Computed values

Bi2CdO4 (I4/mmm)
functional: DFT-r2SCAN
unit cell volume (Z = 2): 239.1 Å³

BeH2Br2 (C2/c)
functional: r²SCAN+rVV10
cell volume V (Z = 4): 368.8 Å³

alpha-cristobalite silicon dioxide (P4_12_12)
functional: MACE-MPA-0 (machine-learned potential)
unit-cell volume (Z = 4): 186.1 Å³

Zn5Sn3Se8 (R-3m)
functional: DFT-PBEsol
unit cell volume (hexagonal axes, 48 atoms): 1015 Å³

PtCoSi (F-43m)
functional: DFT-PBEsol
conventional cell volume (12 atoms): 170.4 Å³

Ir2CuTa (Fm-3m)
functional: DFT-r2SCAN
unit cell volume: 232.0 Å³
number of formula units Z: 4
volume per atom: 14.50 Å³

Sr2ZrSnO6 (I4/m)
functional: rigid-ion Morse (force field)
cell volume: 275.0 Å³
number of formula units Z: 2

Pd6Au5Ga (Immm)
functional: DFT-r2SCAN
volume of the conventional unit cell (24 atoms): 383.3 Å³
volume per atom: 15.97 Å³

Sc2NiAl8 (P4/mmm)
functional: DFT-r2SCAN
volume of the conventional unit cell: 180.7 Å³
number of formula units Z: 1
volume per atom: 16.43 Å³

zinc-blende GaAs (F-43m)
functional: AM05
conventional cell volume (Z = 4): 182.1 Å³

NaN5 (sodium pentazolate) (Cm)
functional: DFT-HSE06
conventional cell volume: 159.1 Å³
number of formula units Z: 2
volume per atom: 13.26 Å³

SrRhAl6 (P4/mmm)
functional: PET-MAD-S 1.6 (machine-learned potential)
unit-cell volume (Z = 1): 157.1 Å³

Li4Pd4Ge (I4/mmm)
functional: DFT-PBEsol
unit-cell volume: 241.6 Å³
number of atoms in the cell: 18

Au3PTe4 (I-42m)
functional: DFT-PBEsol
cell volume (16 atoms): 464.3 Å³
volume per atom: 29.02 Å³

InAl3SbAs3 (P1)
functional: PET-OMat-S (machine-learned potential)
unit-cell volume: 424.4 Å³
number of formula units Z: 2

Mg16ThSi7O32 (I-42m)
functional: r²SCAN0
volume of the conventional unit cell (112 atoms): 1080 Å³

La2Ru3Ga (R-3m)
functional: DFT-PBEsol
unit cell volume (hexagonal axes, 18 atoms): 330.1 Å³

Zr3GaC (Cmcm)
functional: SevenNet-l3i5 (machine-learned potential)
unit cell volume (Z = 4): 360.7 Å³

KNaMg2As2 (P4mm)
functional: DFT-PBEsol
volume of the conventional unit cell: 148.3 Å³
number of formula units Z: 1
volume per atom: 24.72 Å³

Tc3Rh (P6_3/mmc)
functional: DFT-r2SCAN
conventional cell volume (8 atoms): 112.2 Å³

F (fluorine) (I4/mmm)
functional: DFT (LDA)
unit cell volume (2 atoms): 19.15 Å³

Ga2AlAsSe3 (Cm)
functional: r²SCAN+D3(BJ)-ATM
volume of the unit cell (Z = 2): 338.4 Å³

YSc3In2N6 (Cm)
functional: DFT-PBE
unit cell volume: 302.5 Å³
number of atoms in the cell: 24

Hf2MnGa3 (P63/mmc)
functional: DFT-r2SCAN
conventional cell volume: 197.8 Å³
number of atoms in the cell: 12

Ca3Zn2CdS3Se3 (P31m)
functional: PET-OMAD-S (machine-learned potential)
unit cell volume: 326.3 Å³
number of formula units Z: 1
volume per atom: 27.19 Å³

TaPt9Cu2 (P4/mmm)
functional: DFT-r2SCAN
volume of the conventional unit cell (Z = 1): 178.0 Å³

Ti6CoCu (I4/mmm)
functional: DFT-r2SCAN
volume of the unit cell (Z = 2): 243.9 Å³

TaCrAlC (P63mc)
functional: DFT-r2SCAN
unit-cell volume (8 atoms): 105.2 Å³

WPd4 (I4/m)
functional: HISS
unit cell volume (Z = 2): 146.0 Å³

Ba2Sc2O5 (P4/mmm)
functional: DFT-PBEsol
cell volume: 139.0 Å³
number of atoms in the cell: 9

SnTe (tin(II) telluride) (P6_3/mmc)
functional: DFT-PBEsol
cell volume: 126.0 Å³
number of formula units Z: 2

KCl (potassium chloride)
functional: PBE+D3(BJ)-ATM
cell volume V: 247.1 Å³
number of atoms in the cell: 8